Computed values

r2SCAN+D4 run on Bi2WO6 (Fmm2) finished: unit cell volume (36 atoms) = 494.6 Å³
r2SCAN meta-GGA run on Hf2ZrGeO8 (R3m) finished: unit cell volume (hexagonal axes, Z = 3) = 374.6 Å³
PBEsol+U run on LaCu₂BiO₂Se₂ (P4mm) finished: unit cell volume (8 atoms) = 137.3 Å³, volume per atom = 17.16 Å³
DFT (PBE) run on Co3O4 (Fd-3m) finished: unit cell volume (56 atoms) = 532.0 Å³, volume per atom = 9.500 Å³